Simulation summary

We ran DFT-HSE06 on Na2Cu2PuSe4 [C2/m] and found that its computed direct gap E_g^dir is 0.55 eV.
When tetragonal La₂CuIn₇ [No. 99] is calculated with DFT-r2SCAN, the density is 7.37 g/cm3.
We ran r2SCAN+rVV10 on triclinic KGaSnS₄ [No. 2] and found that its mean Bader atomic volume of potassium is 23.0 Å³, its mean Bader atomic volume of gallium is 12.1 Å³, its mean Bader atomic volume of tin is 17.9 Å³ and its mean Bader atomic volume of sulfur is 34.0 Å³.
We ran DFT-r2SCAN on Ca2Rh2Zn3Ga [Cm] (remark: metallic, and in good metals electrons carry most of the heat) and found that its ratio of bulk to shear moduli (K/G) is 2.45, its compressional wave velocity is 4.09 km s⁻¹, its speed of sound (transverse waves) is 2.10 km s⁻¹, its Debye sound velocity v_D is 2.35 km s⁻¹, its Debye temperature T_D is 264 K and its minimum lattice thermal conductivity κ_min is 0.65 W m⁻¹ K⁻¹.